DFT results

Q: What does PBE give for GaPtFeMn in F$\bar{4}$3m, #216 (remark: another spin order may be lower)?
A: The M$_{tot}$ is 4.17 μB per formula unit.

Q: What does LDA give for Mg5CrNi2O8 in P4/mmm (remark: doubtful: the run may have ended in a false, metastable or unconverged electronic or spin state)?
A: The M$_{tot}$ is 0.00 μB per formula unit.

Q: What does r2SCAN give for ZrZnMnO$_{4}$ in P4$_{3}$22, #95?
A: The M$_{tot}$ is 0.00 μB per formula unit.

Task: estimate the r2SCAN result for K2Mo2O7 in P21/c.
Answer: M$_{tot}$ 0.00 μB per formula unit

Q: What does r2SCAN give for TaScCN in P4/nmm, #129?
A: The M$_{tot}$ is 0.00 μB per formula unit.

Q: What does PBE give for Fe5Co8C4 in Cmmm (remark: another spin order may be lower)?
A: The M$_{tot}$ is 21.28 μB per formula unit.

Q: What does r2SCAN+rVV10 give for Ag$_{2}$SiTe$_{2}$Se in Cmc2$_{1}$, #36?
A: The M$_{tot}$ is 0.00 μB per formula unit.

Q: What does r2SCAN give for FeScO$_{3}$ in R$\bar{3}$c, #167 (remark: another spin order may be lower)?
A: The M$_{tot}$ is 5.00 μB per formula unit.

Task: estimate the PBE result for Al$_{11}$La$_{3}$ in Immm, #71.
Answer: M$_{tot}$ 0.00 μB per formula unit

Q: What does r2SCAN give for TiCsF$_{4}$ in P4/mmm, #123?
A: The M$_{tot}$ is 0.00 μB per formula unit.

Q: What does HSE06 give for Ti$_{2}$GeO$_{6}$ in Ibam, #72?
A: The M$_{tot}$ is 0.00 μB per formula unit.

Task: estimate the r2SCAN result for W$_{9}$O$_{25}$Cl$_{4}$ in Amm2, #38.
Answer: M$_{tot}$ 0.00 μB per formula unit

Task: estimate the r2SCAN result for AlMgLiF$_{6}$ in P$\bar{3}$1c, #163.
Answer: M$_{tot}$ 0.00 μB per formula unit

Task: estimate the r2SCAN+rVV10 result for Hf2TeSe3 in C2/m.
Answer: M$_{tot}$ 0.00 μB per formula unit

Q: What does r2SCAN give for lithium borofluoride in I4$_{1}$/amd, #141?
A: The M$_{tot}$ is 0.00 μB per formula unit.

Q: What does r2SCAN give for RhMg$_{2}$P in P6$_{3}$/mmc, #194?
A: The M$_{tot}$ is 0.00 μB per formula unit.

Task: estimate the HSE06 result for GaMg$_{6}$AgS$_{8}$ in Cm, #8.
Answer: M$_{tot}$ 0.00 μB per formula unit

Q: What does PBEsol give for MnSnO$_{4}$ in P2$_{1}$/c, #14?
A: The M$_{tot}$ is 0.00 μB per formula unit.

Task: estimate the mBJ result for SnTiCu$_{2}$O$_{6}$ in R3, #146 (remark: another spin order may be lower).
Answer: M$_{tot}$ 2.0 μB per formula unit

Task: estimate the HSE06 result for Ba3MnPdO5 in C2/c.
Answer: M$_{tot}$ 0.00 μB per formula unit

Q: What does r2SCAN+D4 give for MoO2Br2 in Cc?
A: The M$_{tot}$ is 0.00 μB per formula unit.

Q: What does r2SCAN give for GaCoMn$_{8}$ in Pc, #7?
A: The M$_{tot}$ is 0.00 μB per formula unit.

Q: What does r2SCAN+U+rVV10 give for Na3Mn2AuO6 in C2/m?
A: The M$_{tot}$ is 0.00 μB per formula unit.

Task: estimate the r2SCAN result for WRhPt in Pnma.
Answer: M$_{tot}$ 0.00 μB per formula unit